First-principles data

Ca2SbF in Cmce, no. 64, (110) face, top layer F, then Ca / r²SCAN+rVV10 / empty surface states below conduction bottom: 0.44 eV / tensile surface stress averaged over directions: 0.1 N/m
rhodium trifluoride in R-3c, no. 167, (10-10) face, top layer RhF3, then RhF3 / r2SCAN meta-GGA / empty surface states below conduction bottom: 0.89 eV / tensile surface stress averaged over directions: 0.1 N/m
SrCu2O3 in Cmmm, no. 65, (110) face, top layer half a layer of O, then Cu, O and Sr / r2SCAN meta-GGA / empty surface states below conduction bottom: 0.42 eV / tensile surface stress averaged over directions: 0.0 N/m
La5Si3N9 in Cmce, no. 64, (110) face, top layer half a layer of La4N4, then La / r2SCAN meta-GGA / empty surface states below conduction bottom: 0.69 eV / tensile surface stress averaged over directions: -0.5 N/m
Na3AlS3 in P21/c, (10-2) surface, ending in Na over Na and 2 S / r2SCAN meta-GGA / empty surface states below conduction bottom: 0.40 eV / tensile surface stress averaged over directions: 0.1 N/m